First-principles data

## SrMn₂As₂ (space group I4/mmm)
DFT-r2SCAN results
root-mean-square displacement of Sr along one axis at 298 K: 0.122 Å
root-mean-square displacement of Mn along one axis at 298 K: 0.100 Å
root-mean-square displacement of As along one axis at 298 K: 0.098 Å